Simulation summary

| Formula | Symmetry | Theory | Remark | Result |
|---|---|---|---|---|
| BN2Sc | C2/m, monoclinic | PET-OMat-S (machine-learned potential) | - | volume of the conventional unit cell (Z = 4) 149.7 Å³ |
| F6PdS2 | P-1, triclinic | rev-vdW-DF2 | - | unit cell volume 135.5 Å³; number of atoms in the cell 9 |
| zinc titanium nitride | I-42d, tetragonal | LDA | - | unit-cell volume (Z = 4) 184.5 Å³ |
| titanium monoselenide | P-6m2, hexagonal | PBEsol | - | cell volume V (2 atoms) 33.04 Å³ |
| rock-salt BaTe | Fm-3m | revPBE | - | unit cell volume (8 atoms) 364.8 Å³ |
| LaCeFe2O6 | Pmc21 | HSE06 | - | volume of the unit cell (20 atoms) 241.0 Å³ |
| Cl2CsK | Cmcm, orthorhombic | PET-OMat-S (machine-learned potential) | - | volume of the conventional unit cell 602.0 Å³; number of formula units Z 4; volume per atom 37.62 Å³ |
| K2PdSe10 | Pbam, orthorhombic | HSE06+D3 | - | unit cell volume (52 atoms) 1420 Å³ |
| AgInMnTe3 | P1, triclinic | PET-OMat-S (machine-learned potential) | - | unit cell volume 202.7 Å³; number of atoms in the cell 6 |
| Cu3Te2 | P-3m1 | LDA | - | volume of the conventional unit cell (5 atoms) 93.39 Å³ |
| Pb2ZrTiO6 | P4mm | LDA+U | - | unit cell volume (10 atoms) 131.2 Å³ |
| RuSi4W | C2/m, monoclinic | PET-MAD-S 1.6 (machine-learned potential) | - | unit cell volume 158.5 Å³; number of formula units Z 2 |
| HfTi2Nb3 | C2/m | PBEsol | - | volume of the conventional unit cell (Z = 4) 429.6 Å³; volume per atom 17.90 Å³ |
| alpha-quartz SiO2 | P3221 | MACE-MPA-0+D3(BJ) (machine-learned potential) | - | unit cell volume 113.8 Å³; number of formula units Z 3 |
| niobium monoxide | P-62m, hexagonal | PBE | - | volume of the conventional unit cell 71.34 Å³; number of atoms in the cell 6 |
| Ag6Co2TiZr7 | I4mm, tetragonal | MACE-MPA-0 (machine-learned potential) | - | unit-cell volume 600.5 Å³; number of formula units Z 2; volume per atom 18.77 Å³ |
| SeCl4 | C2/c | PBE | it relaxed far from the starting structure | unit cell volume 2907 Å³; number of atoms in the cell 80 |
| AsGa2LiSe2 | I-4m2, tetragonal | r2SCAN+rVV10 | - | cell volume (12 atoms) 272.8 Å³ |
| IScTe | Pmmn, orthorhombic | vdW-DF3-opt2 | - | conventional cell volume (6 atoms) 197.1 Å³ |
| AsFO | Cc, monoclinic | r2SCAN+D3(BJ) | - | conventional cell volume (12 atoms) 194.5 Å³ |
| inverse spinel iron orthotitanate | Imma, orthorhombic | r2SCAN | - | conventional cell volume 304.1 Å³; number of atoms in the cell 28 |
| Ba3N3Sc | Pnma, orthorhombic | r2SCAN | - | unit-cell volume (28 atoms) 609.3 Å³; volume per atom 21.76 Å³ |
| MoPt2Se5Te | Cm | rev-vdW-DF2 | - | conventional cell volume 412.8 Å³; number of formula units Z 2; volume per atom 22.93 Å³ |
| HfS6SnTi | R3, rhombohedral | vdW-DF2 | - | unit cell volume (hexagonal axes, Z = 3) 653.5 Å³ |
| Mo2S2Se4Ti | P3m1, trigonal | rev-vdW-DF2 | - | unit cell volume 184.1 Å³; number of formula units Z 1 |
| orthorhombic magnesium germanium nitride | Pna2_1, orthorhombic | PBEsol | - | unit cell volume 188.3 Å³; number of atoms in the cell 16 |
| diamond-cubic germanium | - | MACE-MPA-0 (machine-learned potential) | - | conventional cell volume (8 atoms) 187.1 Å³ |
| Cl6MnTe | C2/m, monoclinic | r2SCAN+U+rVV10 | - | unit-cell volume (Z = 2) 438.7 Å³; volume per atom 27.42 Å³ |
| Mn4CoIr7Al4 | P-43m | SevenNet-0 (machine-learned potential) | - | unit-cell volume (Z = 1) 220.1 Å³; volume per atom 13.75 Å³ |
| AtC2Sr2 | C2/c, monoclinic | r2SCAN+rVV10 | - | cell volume V (Z = 4) 529.2 Å³ |
| Co3CuIn4 | P3m1, trigonal | r2SCAN+rVV10 | - | unit cell volume 140.4 Å³; number of atoms in the cell 8 |
| AuCu3-type In3Sc | - | PET-OMAD-S (machine-learned potential) | - | unit cell volume (Z = 1) 87.97 Å³ |